DFT results

According to r²SCAN+rVV10, monoclinic SnHgAg2Se2S2 (space group No. 5) has an EFG Vzz (Ag) of -6.71 ×10²¹ V/m², an EFG asymmetry parameter η at the Ag site of 0.68, an EFG Vzz (Sn) of -1.82 ×10²¹ V/m², an EFG asymmetry parameter η at the Sn site of 0.35, an EFG Vzz (Se) of -23.6 ×10²¹ V/m² and an EFG asymmetry parameter η at the Se site of 0.94.
At the PBEsol level, a neutral vacant tungsten site in h-WO3 (space group No. 193) (24-atom supercell, O-rich conditions) shows a formation enthalpy of 4.70 eV.
According to LDA, lead on the tin site (3-fold site) in triclinic Sn3Co2Y3 (space group No. 2) (sublattice concentration 1/12) has a DOS within ~0.4 eV of EF of 0.693 states/eV per atom.
At the r²SCAN+rVV10 level, LaBiSe3 (space group P21/m) shows an electron effective mass mn* (density of states) of 1.1 m_e, an effective density of states in the conduction band at 300 K of 2.9e+19 cm^-3, an E_CB2 − E_CB1 of 0.37 eV, a mh* of 1.0 m_e, a density of states effective mass of holes of 2.6 m_e and an effective density of states in the valence band at 300 K of 1e+20 cm^-3.
According to r²SCAN+rVV10, chalcopyrite MgGeP2 has a modulus of rigidity (G) of 34 GPa and a modulus of elasticity of 89 GPa.
According to r²SCAN, calcium on the gallium site next to chlorine on the oxygen site in monoclinic Ga2O3 has a binding energy Eb for Ca_Ga (q = +1) + Cl_O (q = +1) ⇌ (Ca_Ga–Cl_O) (q = +2) (positive if bound) of 0.47 eV, a binding energy Eb for Ca_Ga (q = 0) + Cl_O (q = +1) ⇌ (Ca_Ga–Cl_O) (q = +1) (positive if bound) of 0.19 eV and a binding energy Eb for Ca_Ga (q = -1) + Cl_O (q = +1) ⇌ (Ca_Ga–Cl_O) (q = 0) (positive if bound) of 0.49 eV.
At the PET-MAD-S 1.6 (machine-learned potential) level, hexagonal In2Pt3Sr (space group No. 191) (remark: without LO-TO splitting) shows a highest-frequency Γ mode without LO–TO splitting of 217 cm⁻¹.
According to r²SCAN, YAg4Al8 (space group I4/mmm) has an unscreened Drude plasma energy of 4.56 eV, a smallest principal Drude plasma energy ħω_p of 4.44 eV, a ħω of the lowest plasmon of 14.18 eV, a quasi-static Q_LSPR (−ε1/ε2) at 633 nm of 0.12, a solar energy absorption of an opaque layer of 32 % and a VLT (10 nm film) of 12 %.